Computed values

1. Sr<sub>2</sub>Zr<sub>7</sub>O<sub>16</sub> in #148, mobile holes (h⁺): r²SCAN + SOC largest ratio of power factor to scattering time at room temperature 6.4 ×10¹⁰ W/(m K² s), largest ratio of power factor to scattering time at 600 K 12 ×10¹⁰ W/(m K² s), largest ratio of power factor to scattering time at 900 K 16 ×10¹⁰ W/(m K² s)